When Mg4NiS5 in P-3m1, trigonal is calculated with r²SCAN, the density is 3.10 g/cm³ and the cohesive energy is 4.03 eV/atom.
We ran r2SCAN+rVV10 on Tl2BiSbO4 in C2, monoclinic and found that its density is 8.32 g/cm³, its energy above competing phases is 47 meV/atom and its cohesive energy is 3.83 eV/atom.
We ran r2SCAN+U on MnHAsO3 in P-1, triclinic and found that its density is 3.33 g/cm³ and its energy above competing phases is 74 meV/atom.
When Mn3CAs in P-4m2, tetragonal is calculated with r²SCAN, the density is 6.19 g/cm³, the cohesive energy is 4.16 eV/atom and the states at Fermi level is 0.48 per eV per atom.
We ran r²SCAN on TmLuO3 in R-3 and found that its density is 9.49 g/cm³ and its energy above competing phases is 45 meV/atom.
When Ba2Sr3Zn7 in P-62m is calculated with r²SCAN, the density is 4.52 g/cm³, the energy above competing phases is 20 meV/atom, the cohesive energy is 1.85 eV/atom and the states at Fermi level is 0.69 per eV per atom.
We ran r²SCAN on La2Pt2In in P4/mbm, tetragonal and found that its density is 10.49 g/cm³, its energy above competing phases is 10 meV/atom, its cohesive energy is 5.49 eV/atom and its states at Fermi level is 0.64 per eV per atom.
When FeMoO4Cl in P4/nmm, tetragonal is calculated with r2SCAN+U, the density is 3.51 g/cm³ and the energy above competing phases is -7 meV/atom.
When BaMgZnP2 in P-3m1, trigonal is calculated with r²SCAN, the density is 4.07 g/cm³, the energy above competing phases is 26 meV/atom and the cohesive energy is 3.36 eV/atom.
When YIn4N5 in I4/mmm, tetragonal is calculated with r²SCAN, the density is 7.852 g/cm³, the mean distance to the nearest neighbour is 2.293 Å, the lattice constant a is 3.352 Å, the lattice constant c is 23.28 Å and the mean distance from the In site to its 6 nearest neighbours is 2.349 Å.
When Cs2K8U5O20 in I4/mmm is calculated with r2SCAN+rVV10, the density is 5.45 g/cm³, the energy above competing phases is 9 meV/atom and the cohesive energy is 5.61 eV/atom.
When TlSnTeBr in R3m, rhombohedral is calculated with r2SCAN+rVV10, the density is 6.42 g/cm³, the energy above competing phases is 48 meV/atom and the cohesive energy is 3.00 eV/atom.
Experimentally, HF (Cmc21) has a density of 1.663 g/cm³ (solid, solid state). When HF in Cmc2_1, orthorhombic is calculated with r²SCAN, the density is 1.90 g/cm³ and the cohesive energy is 3.25 eV/atom.
When Th3Ni3Sb4 in I-43d, cubic is calculated with r2SCAN+rVV10, the density is 10.28 g/cm³, the energy above competing phases is -190 meV/atom and the cohesive energy is 5.51 eV/atom.
We ran r²SCAN on SrZnSb2 in I4/mmm, tetragonal and found that its density is 5.88 g/cm³, its energy above competing phases is 5 meV/atom, its cohesive energy is 2.77 eV/atom and its states at Fermi level is 0.13 per eV per atom.
When TiNbCu2 in P-6m2, hexagonal is calculated with r²SCAN, the density is 7.576 g/cm³, the mean distance to the nearest neighbour is 2.719 Å, the lattice constant a is 2.719 Å, the lattice constant c is 9.174 Å and the mean distance from the Nb site to its 12 nearest neighbours is 2.769 Å.
When TaMoCN in P3m1, trigonal is calculated with GGA-PBE, the density is 11.73 g/cm³, the energy above competing phases is 69 meV/atom, the cohesive energy is 7.46 eV/atom and the states at Fermi level is 0.14 per eV per atom.
When ScAsO4 in I41/a is calculated with r²SCAN, the density is 4.93 g/cm³ and the energy above competing phases is 9 meV/atom.
When NpGa2 in P4_332, cubic is calculated with r²SCAN, the density is 9.15 g/cm³, the energy above competing phases is 200 meV/atom, the cohesive energy is 3.70 eV/atom and the states at Fermi level is 0.51 per eV per atom.
We ran r²SCAN on LiMgPt2Sb2 in P-4m2, tetragonal and found that its density is 9.14 g/cm³, its cohesive energy is 4.01 eV/atom and its states at Fermi level is 0.47 per eV per atom.
When YCoAl in Cmcm is calculated with r²SCAN, the density is 5.44 g/cm³, the energy above competing phases is 47 meV/atom, the cohesive energy is 4.48 eV/atom and the states at Fermi level is 0.58 per eV per atom.
When Ca2Fe2O5 (Pnma) is measured, the density is 4.01 g/cm³. When Ca2Fe2O5 in P4mm is calculated with r2SCAN+U, the density is 4.13 g/cm³.
When Sc3O3(AsO4) in R3m, rhombohedral is calculated with r²SCAN, the density is 3.57 g/cm³, the energy above competing phases is 61 meV/atom and the cohesive energy is 6.21 eV/atom.
We ran r2SCAN+rVV10 on KBa2Pt in P3m1, trigonal and found that its density is 4.02 g/cm³, its cohesive energy is 3.35 eV/atom and its states at Fermi level is 0.59 per eV per atom.
When KMn2O3 in Cmc2_1, orthorhombic is calculated with r2SCAN+U, the density is 3.60 g/cm³, the energy above competing phases is 114 meV/atom and the states at Fermi level is 0.24 per eV per atom.
When TiI2F2 in I4/mmm, tetragonal is calculated with r2SCAN+rVV10, the density is 4.44 g/cm³, the energy above competing phases is 28 meV/atom and the cohesive energy is 4.16 eV/atom.
When LuFeB2 in Pnma, orthorhombic is calculated with GGA-PBE, the density is 9.54 g/cm³, the energy above competing phases is 0 meV/atom, the cohesive energy is 5.95 eV/atom and the states at Fermi level is 0.28 per eV per atom.
We ran r2SCAN+D4 on Ge2ClF7 in R3m, rhombohedral and found that its density is 2.86 g/cm³ and its energy above competing phases is 27 meV/atom.
We ran r2SCAN+D4 on WS4 in C2, monoclinic and found that its density is 4.93 g/cm³ and its energy above competing phases is 42 meV/atom.
We ran r2SCAN+rVV10 on LaPaO4 in I4_1/amd, tetragonal and found that its density is 8.63 g/cm³, its energy above competing phases is 35 meV/atom and its cohesive energy is 7.75 eV/atom.
We ran r²SCAN on Mg2Hf5O12 in P-1, triclinic and found that its density is 8.58 g/cm³, its energy above competing phases is 42 meV/atom and its cohesive energy is 7.23 eV/atom.
When ScHf3Ni2Si4 in Cm, monoclinic is calculated with r²SCAN, the density is 8.65 g/cm³, the cohesive energy is 6.02 eV/atom and the states at Fermi level is 0.328 per eV per atom.